Calculated properties

Within r2SCAN+rVV10, hexagonal tungsten disilicide (P6222) is found to have a unit cell volume (9 atoms) of 119.4 Å³.
Within r²SCAN, KGa(PO4)F (Pna21) is found to have a unit cell volume (64 atoms) of 838.4 Å³ and a volume per atom of 13.10 Å³.
Sm4ScCo5Ge5 (R3m) was studied in GGA-PBE, where its unit cell volume (hexagonal axes) equals 907.2 Å³ and its number of formula units Z equals 3.
Within GGA-PBEsol, InCu3O2 (R-3m) is found to have a unit cell volume (hexagonal axes) of 277.2 Å³, a number of formula units Z of 3 and a volume per atom of 15.40 Å³.
Within PET-OMat-S (machine-learned potential), Ag2SbAlS4 (I-4) is found to have a unit cell volume of 393.5 Å³ and a number of atoms in the cell of 16.
silver antimonate (R-3c) was studied in r²SCAN, where its unit cell volume (hexagonal axes) equals 357.0 Å³ and its number of atoms in the cell equals 30.
Within r²SCAN, potassium nitrite (P21/c) is found to have a unit cell volume (Z = 4) of 281.3 Å³.
VMoS2Se2 (Cm) was studied in rev-vdW-DF2, where its unit cell volume equals 225.5 Å³ and its number of atoms in the cell equals 12.
delafossite copper aluminum oxide (R-3m) was studied in r²SCAN, where its unit cell volume (hexagonal axes, Z = 3) equals 118.8 Å³.
Within HSEsol, Tl2AgAuTe4 (I-42m) is found to have a unit cell volume of 481.8 Å³ and a number of atoms in the cell of 16.
Within r²SCAN, CaSi2B2O8 (P-3) is found to have a unit cell volume of 139.4 Å³, a number of atoms in the cell of 13 and a volume per atom of 10.72 Å³.
Se2PtS6 (C2/m) was studied in rev-vdW-DF2, where its unit cell volume (Z = 2) equals 374.7 Å³.
Within PBE+U, Ca2FeGe2O7 (P-421m) is found to have a unit cell volume of 347.5 Å³, a number of formula units Z of 2 and a volume per atom of 14.48 Å³.
Pd5Bi2 (C2/m) was studied in r²SCAN, where its unit cell volume (28 atoms) equals 506.0 Å³.
Within DFT-LDA, Ba2TiS2Te2 (I4/mmm) is found to have a unit cell volume (14 atoms) of 384.0 Å³.
Within PBE+D3(BJ), 1T-PtSe2 (P-3m1) is found to have a unit cell volume of 59.38 Å³ and a number of formula units Z of 1.
Within r²SCAN, Ra7Mn6O19 (C2/m) is found to have a unit cell volume (64 atoms) of 910.7 Å³ and a volume per atom of 14.23 Å³.
ErScO2 (R-3m) was studied in HSE, where its unit cell volume (hexagonal axes, 12 atoms) equals 201.5 Å³ and its volume per atom equals 16.79 Å³.
Within r²SCAN, Fe6Ga2C (P4/mmm) is found to have a unit cell volume of 104.7 Å³ and a number of atoms in the cell of 9.
Within MACE-MPA-0 (machine-learned potential), Na2CsNbO4 (I-42m) is found to have a unit cell volume (Z = 2) of 302.6 Å³.
Within r2SCAN+rVV10, SnTaS2 (P63/mmc) is found to have a unit cell volume (8 atoms) of 165.8 Å³.
ZnSc4As4S (R3m) was studied in GGA-PBEsol, where its unit cell volume (hexagonal axes) equals 777.7 Å³ and its number of atoms in the cell equals 30.
Pb4Cd4S7Se (Cm) was studied in PET-OMat-S (machine-learned potential), where its unit cell volume (32 atoms) equals 971.1 Å³.
SrDyV2O6 (P-1) was studied in r2SCAN+U, where its unit cell volume equals 227.4 Å³ and its number of atoms in the cell equals 20.
Within HSE, CaYZn (I4mm) is found to have a unit cell volume of 173.0 Å³ and a number of formula units Z of 2.
Within Stillinger-Weber (force field), Zn6S2Se3Te (P3m1) is found to have a unit cell volume of 276.0 Å³ and a number of atoms in the cell of 12.
MgAu6In (P-6m2) was studied in r²SCAN, where its unit cell volume (Z = 1) equals 142.8 Å³.
γ-molybdenum monocarbide (P-6m2) was studied in OFR2, where its unit cell volume equals 20.65 Å³ and its number of atoms in the cell equals 2.
Within PET-OMAD-S (machine-learned potential), ScAlN2 (P3m1) is found to have a unit cell volume (4 atoms) of 49.02 Å³.
Within r²SCAN, germanium diselenide (Pa-3) is found to have a unit cell volume (12 atoms) of 303.2 Å³.
Ba2CuO2Cl2 (I4/mmm) was studied in GGA-PBEsol, where its unit cell volume (Z = 2) equals 269.6 Å³ and its volume per atom equals 19.25 Å³.
Within MACE-MPA-0 (machine-learned potential), antiperovskite Ni3CdN is found to have a unit cell volume of 58.05 Å³ and a number of formula units Z of 1.